{"formula": "Th2TiOsIr2Al8", "sg": "Cmcm", "xc": "DFT (r2SCAN)", "volume of the unit cell (56 atoms) [Å³]": 976.6}
{"formula": "CaCs3Np2O9", "sg": "P-3m1", "xc": "DFT (r2SCAN)", "volume of the unit cell [Å³]": 255.5, "number of formula units Z": 1, "volume per atom [Å³]": 17.03}
{"formula": "Sr3ScInSb4", "sg": "C2", "xc": "DFT (r2SCAN)", "volume of the unit cell [Å³]": 1269, "number of atoms in the cell": 36}
{"formula": "CsO6TeV", "sg": "C2", "xc": "DFT (r2SCAN)", "volume of the unit cell (72 atoms) [Å³]": 1024, "volume per atom [Å³]": 14.22}
{"formula": "Ba2NaNpO6", "sg": "Fm-3m", "xc": "DFT (r2SCAN)", "volume of the unit cell (Z = 4) [Å³]": 626.0}
{"formula": "lead disulfide (PbS2)", "sg": "Pnnm", "xc": "MS1", "volume of the unit cell (6 atoms) [Å³]": 171.5, "volume per atom [Å³]": 28.59}
{"formula": "NiPtAl2", "sg": "Fm-3m", "xc": "DFT-PBEsol", "volume of the unit cell (16 atoms) [Å³]": 209.8}
{"formula": "GaInP2", "sg": "P3m1", "xc": "DFT-PBEsol", "volume of the unit cell (8 atoms) [Å³]": 181.6, "volume per atom [Å³]": 22.70}
{"formula": "O8TaV3", "sg": "C2", "xc": "r2SCAN+U", "volume of the unit cell [Å³]": 251.3, "number of formula units Z": 2, "volume per atom [Å³]": 10.47}
{"formula": "Ir3Na3O12Sr2", "sg": "P-62m", "xc": "DFT-PBE", "volume of the unit cell [Å³]": 265.8, "number of atoms in the cell": 20}
{"formula": "CdGeMgO6W", "sg": "R3", "xc": "PET-OMat-S (machine-learned potential)", "volume of the unit cell (hexagonal axes) [Å³]": 388.9, "number of atoms in the cell": 30, "volume per atom [Å³]": 12.96}
{"formula": "GaMg2Tl", "sg": "F-43m", "xc": "PBEsol+D3(BJ)-ATM", "volume of the unit cell (Z = 4) [Å³]": 339.7, "volume per atom [Å³]": 21.23}
{"formula": "D03 copper(I) antimonide", "xc": "DFT (r2SCAN)", "volume of the unit cell [Å³]": 234.9, "number of formula units Z": 4, "volume per atom [Å³]": 14.68}
{"formula": "Au2CaSi", "sg": "R-3m", "xc": "optB88-vdW", "volume of the unit cell (hexagonal axes, Z = 3) [Å³]": 257.9, "volume per atom [Å³]": 21.49}
{"formula": "TiAgGa2", "sg": "P4/mmm", "xc": "hybrid DFT (HSE06)", "volume of the unit cell (Z = 1) [Å³]": 63.99}
{"formula": "C15 Pt2Tm", "xc": "rVV10", "volume of the unit cell [Å³]": 460.1, "number of atoms in the cell": 24}